Simulation summary

At the PBE0 level, the Al_Zr–Sr_Zr complex in m-ZrO₂ (remark: the host may rearrange around Al_Zr–Sr_Zr(0); the host may rearrange around Sr_Zr(0)) shows an association energy ((Al_Zr-Sr_Zr)⁰ formed from Al_Zr⁰ + Sr_Zr⁰, isolated defects minus complex) of 1.36 eV.

According to PBE0, the Al_Si–S_O complex in low quartz (SiO₂) has an association energy ((Al_Si-S_O)⁺² formed from Al_Si⁺¹ + S_O⁺¹, isolated defects minus complex) of 3.63 eV, an association energy ((Al_Si-S_O)⁺¹ formed from Al_Si⁰ + S_O⁺¹, isolated defects minus complex) of 2.18 eV, an association energy ((Al_Si-S_O)⁰ formed from Al_Si⁻¹ + S_O⁺¹, isolated defects minus complex) of 1.69 eV and an association energy ((Al_Si-S_O)⁻¹ formed from Al_Si⁻¹ + S_O⁰, isolated defects minus complex) of 0.23 eV.

At the hybrid DFT (HSE06) level, As on Si's site next to a vacancy of Si in 4H-SiC [P63mc] (remark: As_Si–v_Si(0) can rearrange into a lower defect; As_Si–v_Si can rearrange into a lower defect; v_Si can rearrange into a lower defect) shows an association energy ((As_Si-V_Si)⁰ formed from As_Si⁺¹ + V_Si⁻¹, isolated defects minus complex) of 0.51 eV.

At the hybrid DFT (HSE06) level, the Cl_O–Cl_O complex in alpha-Al₂O₃ [R-3c, #167] (remark: the host may rearrange around Cl_O(-1)) shows an association energy ((Cl_O-Cl_O)⁰ formed from Cl_O⁻¹ + Cl_O⁺¹, isolated defects minus complex) of 1.53 eV.

According to hybrid DFT (HSE06), the As_N–Mg_Ga complex in alpha-GaN (remark: As_N–Mg_Ga(+3) has rearranged away from the named sites; As_N–Mg_Ga can rearrange into a lower defect) has an association energy (Fermi level at the valence band maximum, isolated defects minus complex) of 1.90 eV.

According to hybrid DFT (HSE06), In on Ga's site next to a vacancy of Ga in zinc-blende GaAs [F-43m] (remark: In_Ga–v_Ga can rearrange into a lower defect; v_Ga can rearrange into a lower defect) has an association energy (Fermi level at the valence band maximum, isolated defects minus complex) of 0.07 eV, an association energy (Fermi level in the middle of the gap, isolated defects minus complex) of 0.13 eV, an association energy (Fermi level at the conduction band minimum, isolated defects minus complex) of 0.08 eV and an association energy (neutral pair from neutral constituents, isolated defects minus complex) of 0.07 eV.

According to hybrid DFT (HSE06), the B_Si–P_Si complex in Si-I has an association energy (Fermi level at the valence band maximum, isolated defects minus complex) of 0.31 eV, an association energy (Fermi level in the middle of the gap, isolated defects minus complex) of 0.30 eV, an association energy (Fermi level at the conduction band minimum, isolated defects minus complex) of 0.31 eV and an association energy (neutral pair from neutral constituents, isolated defects minus complex) of 1.45 eV.

At the DFT (r2SCAN) level, the Si_Ge–Y_Ge complex in α-quartz GeO₂ (remark: Si_Ge–Y_Ge can rearrange into a lower defect; the host may rearrange around Si_Ge–Y_Ge(+2); Y_Ge can rearrange into a lower defect; the host may rearrange around Y_Ge(+2); a lower state of Y_Ge(+2) may be missing) shows an association energy ((Si_Ge-Y_Ge)⁺² formed from Si_Ge⁰ + Y_Ge⁺², isolated defects minus complex) of 0.11 eV.

According to DFT (r2SCAN), the N_O–Liᵢ complex in monoclinic Ga₂O₃ has an association energy ((N_O-Liᵢ)⁺² formed from N_O⁺¹ + Liᵢ⁺¹, isolated defects minus complex) of -0.18 eV, an association energy ((N_O-Liᵢ)⁺¹ formed from N_O⁰ + Liᵢ⁺¹, isolated defects minus complex) of 0.02 eV and an association energy ((N_O-Liᵢ)⁰ formed from N_O⁻¹ + Liᵢ⁺¹, isolated defects minus complex) of 0.56 eV.

At the hybrid DFT (HSE06) level, Mg on Si's site next to interstitial O in beta-Si3N4 [P63/m] (remark: the host may rearrange around Mg_Si–O_i(-4); Mg_Si–O_i(-4) may not be converged; Mg_Si–O_i can rearrange into a lower defect; the host may rearrange around O_i(-2)) shows an association energy ((Mg_Si-Oᵢ)⁻⁴ formed from Mg_Si⁻² + Oᵢ⁻², isolated defects minus complex) of -1.33 eV.

At the hybrid DFT (HSE06) level, Zn on Sn's site next to interstitial H in rutile SnO2 [P42/mnm] shows an association energy (Fermi level in the middle of the gap, isolated defects minus complex) of 1.36 eV, an association energy (Fermi level at the conduction band minimum, isolated defects minus complex) of 1.36 eV and an association energy (neutral pair from neutral constituents, isolated defects minus complex) of 2.98 eV.

According to DFT (r2SCAN), the Si_B–V_B complex in cubic BAs has an association energy ((Si_B-V_B)⁺¹ formed from Si_B⁺¹ + V_B⁰, isolated defects minus complex) of 0.43 eV, an association energy ((Si_B-V_B)⁰ formed from Si_B⁺¹ + V_B⁻¹, isolated defects minus complex) of 0.90 eV, an association energy ((Si_B-V_B)⁻¹ formed from Si_B⁺¹ + V_B⁻², isolated defects minus complex) of 1.18 eV and an association energy ((Si_B-V_B)⁻² formed from Si_B⁺¹ + V_B⁻³, isolated defects minus complex) of 1.57 eV.

At the PBE0 level, the Na_Mg–V_Mg complex in MgO [Fm-3m, #225] shows an association energy ((Na_Mg-V_Mg)⁺¹ formed from Na_Mg⁰ + V_Mg⁺¹, isolated defects minus complex) of 0.79 eV, an association energy ((Na_Mg-V_Mg)⁰ formed from Na_Mg⁻¹ + V_Mg⁺¹, isolated defects minus complex) of 0.76 eV, an association energy ((Na_Mg-V_Mg)⁻¹ formed from Na_Mg⁻¹ + V_Mg⁰, isolated defects minus complex) of 0.43 eV, an association energy ((Na_Mg-V_Mg)⁻² formed from Na_Mg⁻¹ + V_Mg⁻¹, isolated defects minus complex) of -0.18 eV and an association energy ((Na_Mg-V_Mg)⁻³ formed from Na_Mg⁻¹ + V_Mg⁻², isolated defects minus complex) of -0.88 eV.

At the hybrid DFT (HSE06) level, the Na_Zn–S_O complex in wurtzite ZnO [P6₃mc, #186] (remark: Na_Zn–S_O(+5) can rearrange into a lower defect; the host may rearrange around Na_Zn–S_O(+5); Na_Zn–S_O(+5) may not be converged; a level of Na_Zn may be missing; the host may rearrange around S_O(+2)) shows an association energy (Fermi level at the valence band maximum, isolated defects minus complex) of 4.34 eV.

At the hybrid DFT (HSE06) level, the W_Hf–V_O complex in monoclinic HfO₂ [P2₁/c, #14] (remark: some electrons of W_Hf–v_O(-3) may be the host's own; some electrons of W_Hf(-3) may be the host's own) shows an association energy (Fermi level at the conduction band minimum, isolated defects minus complex) of 1.91 eV.

At the hybrid DFT (HSE06) level, the La_Hf–La_Zr complex in HfZrO₄ [Pc, #7] (an ordered alloy) (remark: the host may rearrange around La_Hf–La_Zr(+1); the host may rearrange around La_Hf(+1)) shows an association energy ((La_Hf-La_Zr)⁺¹ formed from La_Hf⁺¹ + La_Zr⁰, isolated defects minus complex) of 0.84 eV.

According to hybrid DFT (HSE06), C on O's site next to Mo on In's site in bixbyite In2O3 [Ia-3] (remark: the host may rearrange around C_O–Mo_In(+8); C_O–Mo_In(+8) may not be converged; C_O(+6) may not be converged; a level of C_O–Mo_In may be missing) has an association energy (Fermi level at the host's own trapped hole's level, isolated defects minus complex) of -5.79 eV.